Calculated properties

r²SCAN+rVV10 gives InSbTe₂ [R-3m] a volume of the conventional unit cell (hexagonal axes, 12 atoms) of 377.4 Å³. PET-MAD-S 1.6 (machine-learned potential) gives CdZn₃Se₂STe [Pmm2] a volume of the conventional unit cell (8 atoms) of 197.7 Å³. DFT (PBEsol) gives Al₂AsSb [R3m] a cell volume V (hexagonal axes, 24 atoms) of 625.2 Å³ and a volume per atom of 26.05 Å³. DFT (PBEsol) gives potassium aluminate (KAlO₂) [C2] a unit cell volume of 305.5 Å³ and a number of formula units Z of 4. HSE06 hybrid DFT gives BiAlS₂ [C2/c] a cell volume V (16 atoms) of 349.6 Å³ and a volume per atom of 21.85 Å³. DFT (PBE) predicts that post-perovskite calcium iridate has a unit-cell volume (20 atoms) of 233.5 Å³. r2SCAN meta-GGA gives MoW₄C₅ [Amm2] a volume of the conventional unit cell (20 atoms) of 208.0 Å³. DFT (PBE) gives LaOBr [P4/nmm] (remark: it relaxed far from the starting structure) a unit-cell volume (6 atoms) of 148.2 Å³. rev-vdW-DF2 predicts that Mn₂P₂As₃Br₂Cl [Cm] has a unit cell volume (20 atoms) of 442.1 Å³. DFT (PBEsol) gives GaSc₂N₃ [C2/m] a volume of the conventional unit cell of 254.7 Å³ and a number of formula units Z of 4. DFT (PBEsol) gives In2AlNAs2 [Cm] a conventional cell volume of 255.5 Å³ and a number of formula units Z of 2. DFT (PBEsol) predicts that Lu₂Ba₃Se₆ [I4/mmm] has a conventional cell volume (Z = 2) of 700.8 Å³. r2SCAN meta-GGA gives Ga₆CuNiLa₂ [P4mm] a unit cell volume (Z = 1) of 189.0 Å³. MACE-MPA-0 (machine-learned potential) gives PbPdHf [F-43m] a volume of the conventional unit cell of 269.0 Å³ and a number of atoms in the cell of 12. r2SCAN meta-GGA predicts that HfTaWMo [Pmmm] has a conventional cell volume (4 atoms) of 69.58 Å³. DFT-LDA gives Zn₂Sn₂SSe₃ [R3m] a unit-cell volume (hexagonal axes) of 622.0 Å³ and a number of formula units Z of 3. DFT (PBEsol) predicts that Cs2TaBr6 [P-3m1] has a unit cell volume of 300.9 Å³, a number of atoms in the cell of 9 and a volume per atom of 33.44 Å³. r2SCAN meta-GGA gives PtRhCo₆ [P4/mmm] a conventional cell volume (8 atoms) of 96.48 Å³ and a volume per atom of 12.06 Å³. MACE-MPA-0 (machine-learned potential) predicts that BiNa₅O₅ [C2/m] has a volume of the conventional unit cell of 321.2 Å³ and a number of formula units Z of 2. r2SCAN meta-GGA gives Al₆Au₂Pd [Immm] a cell volume V (18 atoms) of 320.5 Å³. r2SCAN meta-GGA gives PtBiF₇ [P2₁/c] a cell volume of 533.2 Å³ and a number of atoms in the cell of 36. r2SCAN meta-GGA predicts that Fe2CoNi [P2/m] has a conventional cell volume of 91.52 Å³, a number of atoms in the cell of 8 and a volume per atom of 11.44 Å³. DFT (PBEsol) gives Zn₄S₃Te [I-42m] a cell volume V (16 atoms) of 337.8 Å³ and a volume per atom of 21.11 Å³. r2SCAN meta-GGA predicts that Hg2ZnSeTe2 [Cm] has a unit cell volume of 371.5 Å³ and a number of formula units Z of 2. DFT (PBE) gives NiFeB [Amm2] a cell volume V of 213.6 Å³ and a number of formula units Z of 8. DFT (PBEsol) gives arsenopyrite-type rhodium diantimonide a unit cell volume of 259.6 Å³, a number of formula units Z of 4 and a volume per atom of 21.64 Å³. r2SCAN meta-GGA predicts that Mo₂ScB₄P [P-6m2] has a cell volume (Z = 2) of 167.4 Å³. r2SCAN meta-GGA predicts that Hf11Fe25Ge12 [P4/mmm] has a cell volume of 624.5 Å³ and a number of atoms in the cell of 48. PET-OMAD-S (machine-learned potential) predicts that HgZn₂AsI₃ [Pm] has a volume of the unit cell of 233.8 Å³, a number of formula units Z of 1 and a volume per atom of 33.40 Å³. r2SCAN meta-GGA predicts that ScGdN₂ [R-3m] has a cell volume V (hexagonal axes, Z = 6) of 320.2 Å³ and a volume per atom of 13.34 Å³. r2SCAN meta-GGA predicts that ZnPt₂Sc [I4/mmm] has a conventional cell volume (8 atoms) of 125.0 Å³. r²SCAN+rVV10 gives Ga₁₇In₁₈MnAs₃₅Se [Pm] a cell volume V of 1822 Å³ and a number of atoms in the cell of 72.